SrMg2TcN4 (Pmn21) was studied in HSE06, where its largest magnitude of the magnetisation integrated over one Tc-centred atomic sphere equals 0.47 μB.